First-principles data

| Compound | Space group | System | Method | Remark | Result | experiment |
|---|---|---|---|---|---|---|
| amorphous Al50Si50 oxynitride with 12% N | - | - | a learned potential | - | density 2.631 g/cm^3; total atomic number density 78.431 atoms/nm³; coordination number averaged over all cations 4.146 | - |
| Al2TiS4 | P-3m1 | - | r2SCAN+rVV10 | - | density 2.71 g/cm^3; decomposition energy ΔE_d (compound minus competing phases) 79 meV/atom; cohesive energy of the solid 4.84 eV atom⁻¹; DOS at E_F 0.06 per eV per atom | - |
| AlGaTe2 | P4/mmm | - | r2SCAN | - | density 5.849 g/cm^3; mean NN distance 2.921 angstrom; avg. distance from Ga to its 6 NNs 2.923 angstrom; avg. distance from Al to its 6 NNs 2.923 angstrom | - |
| Th3P4-type Zr3N4 | - | +0.5% isotropic strain within the (110) plane | HSE06 | - | density 7.114 g/cm^3; mean NN distance 2.205 angstrom; shortest N nearest-neighbour distance 2.205 angstrom; maximum distance from N to its first-shell neighbors 2.654 angstrom; perpendicular strain ε_⊥ along the (110) normal -0.338 % | unstrained Zr3N4 (cubic (c-Zr3N4), I-43d): density 7.15 g/cm³ |
| glassy (SiO2)0.876(La2O3)0.124 | - | - | r2SCAN+rVV10 | a learned potential made the glass | density 3.318 g/cm^3; Young's modulus 67.423 GPa; average number of nearest neighbors per cation 4.626; average nearest-neighbor bond length 1.918 angstrom; formation energy -3.151 eV atom⁻¹ | - |
| AuIn5Se8 | Cmm2 | spin-paired calculation | r2SCAN+rVV10 | - | density 5.95 g/cm^3; cohesive energy of the solid 3.35 eV atom⁻¹ | - |
| amorphous Al78Ta22 oxide | - | - | r2SCAN+rVV10 | a learned potential made the glass | density 4.696 g/cm^3; Young's modulus 139.673 GPa; average number of nearest neighbors per cation 4.872; average nearest-neighbor bond length 1.857 angstrom; formation energy -3.158 eV atom⁻¹ | - |
| glassy Ge28Sb17S55 (at.%) | - | - | a learned potential | - | density 3.613 g/cm^3; total atomic number density 37.091 atoms/nm³; mean coordination number ⟨r⟩ 2.736 | - |
| Lu3Be2Si3 | Cmcm | - | r2SCAN | - | density 7.76 g/cm^3; decomposition energy ΔE_d (compound minus competing phases) 136 meV/atom; cohesive energy of the solid 4.90 eV atom⁻¹; DOS at E_F 0.33 per eV per atom | - |
| Y4AgGa3 | Imma | - | r2SCAN | - | density 5.78 g/cm^3; decomposition energy ΔE_d (compound minus competing phases) 19 meV/atom; cohesive energy of the solid 4.12 eV atom⁻¹; DOS at E_F 0.65 per eV per atom | - |
| CaOsSi2 | Cmcm | - | r2SCAN | - | density 6.48 g/cm^3; decomposition energy ΔE_d (compound minus competing phases) 133 meV/atom; cohesive energy of the solid 5.34 eV atom⁻¹; DOS at E_F 0.47 per eV per atom | - |
| antiperovskite Ba3SnO | - | - | r2SCAN | - | density 5.55 g/cm^3; decomposition energy ΔE_d (compound minus competing phases) -58 meV/atom; cohesive energy of the solid 4.07 eV atom⁻¹; DOS at E_F 0.02 per eV per atom | - |
| NbWB2 | P1 | P1 order with 55% unlike pairs | r2SCAN | - | density 11.44 g/cm^3; mean NN distance 2.106 angstrom; length of lattice vector a 5.545 angstrom; b-axis length 5.549 angstrom; length of lattice vector c 6.464 angstrom | - |
| Fe3GaGe2 | P6/mmm | - | r2SCAN | - | density 7.30 g/cm^3; decomposition energy ΔE_d (compound minus competing phases) -3 meV/atom; cohesive energy of the solid 4.18 eV atom⁻¹; DOS at E_F 0.30 per eV per atom | - |
| InGaBi2 | Ama2 | - | PBEsol | - | density 7.238 g/cm^3; mean NN distance 2.775 angstrom; length of lattice vector a 9.225 angstrom; b-axis length 9.214 angstrom; length of lattice vector c 13.01 angstrom | - |
| glassy Si0.64Al0.21B0.15O0.781N0.693 | - | - | r2SCAN+rVV10 | a learned potential made the glass | density 2.650 g/cm^3; Young's modulus 137.869 GPa; average number of nearest neighbors per cation 3.865; average nearest-neighbor bond length 1.694 angstrom; formation energy -1.967 eV atom⁻¹ | - |
| CuCdO2 | C2/m | - | r2SCAN+U | - | density 7.26 g/cm^3; decomposition energy ΔE_d (compound minus competing phases) 51 meV/atom | - |
| GaAl3O6 | R3 | - | r2SCAN | - | density 4.67 g/cm^3; decomposition energy ΔE_d (compound minus competing phases) 10 meV/atom; cohesive energy of the solid 6.06 eV atom⁻¹ | - |
| HfTi3OsIr3Sb4 | R3m | - | r2SCAN | - | density 11.06 g/cm^3; decomposition energy ΔE_d (compound minus competing phases) 53 meV/atom; cohesive energy of the solid 5.82 eV atom⁻¹; DOS at E_F 0.65 per eV per atom | - |
| amorphous In18As6Te58Se18 | - | - | r2SCAN+rVV10 | a learned potential made the glass | density 5.647 g/cm^3; Young's modulus 22.840 GPa; mean coordination 2.913; average nearest-neighbor bond length 2.779 angstrom; formation energy -0.141 eV atom⁻¹ | - |
| CaPbSe2 | R-3m | - | r2SCAN+rVV10 | - | density 6.12 g/cm^3; decomposition energy ΔE_d (compound minus competing phases) 17 meV/atom; cohesive energy of the solid 4.17 eV atom⁻¹ | - |
| InGa3Se6 | P2_1 | - | r2SCAN+rVV10 | - | density 5.15 g/cm^3; decomposition energy ΔE_d (compound minus competing phases) 12 meV/atom; cohesive energy of the solid 3.48 eV atom⁻¹ | - |
| Ti3PtP2 | Cmcm | - | r2SCAN+rVV10 | - | density 7.13 g/cm^3; decomposition energy ΔE_d (compound minus competing phases) 89 meV/atom; cohesive energy of the solid 5.81 eV atom⁻¹; DOS at E_F 0.70 per eV per atom | - |
| La3FeAu | C2/m | - | r2SCAN | - | density 7.70 g/cm^3 | - |
| Cs2Cu2HgSeS2 | Cmcm | - | r2SCAN+rVV10 | - | density 5.03 g/cm^3; decomposition energy ΔE_d (compound minus competing phases) 115 meV/atom; cohesive energy of the solid 3.08 eV atom⁻¹ | - |
| amorphous Al61Ti39 oxide | - | - | r2SCAN+rVV10 | a learned potential made the glass | density 3.57 g/cm^3 | - |
| RuS2 | P6_3/mmc | - | r2SCAN+D3(BJ) | - | density 5.166 g/cm^3; mean NN distance 2.365 angstrom; length of lattice vector a 3.288 angstrom; length of lattice vector c 11.34 angstrom; shortest distance between ruthenium and a neighbouring atom 2.365 angstrom | RuS2 (laurite, Pa-3): density 6.248 g/cm³ (X-ray density) |
| NaLiCr2O7 | Cmcm | - | r2SCAN+rVV10 | - | density 2.29 g/cm^3; decomposition energy ΔE_d (compound minus competing phases) 194 meV/atom; cohesive energy of the solid 4.54 eV atom⁻¹ | - |
| TiTaV2Ge2 | P4mm | - | r2SCAN | - | density 8.75 g/cm^3 | - |
| SrHf3C2N2 | R-3m | - | r2SCAN | - | density 10.49 g/cm^3; decomposition energy ΔE_d (compound minus competing phases) 40 meV/atom; cohesive energy of the solid 7.03 eV atom⁻¹; DOS at E_F 0.10 per eV per atom | - |
| WHf2Si2C5 | R3m | - | r2SCAN | - | density 8.377 g/cm^3; mean NN distance 1.969 angstrom; length of lattice vector a 3.277 angstrom; length of lattice vector c 42.01 angstrom; ⟨d⟩ from the Hf site to its 4 NNs 2.131 angstrom | - |
| InBiS4 | P2/c | - | r2SCAN | - | density 5.038 g/cm^3; mean NN distance 2.405 angstrom; length of lattice vector a 5.928 angstrom; b-axis length 7.267 angstrom; length of lattice vector c 6.926 angstrom; interaxial angle β in the conventional cell 92.93 degrees | - |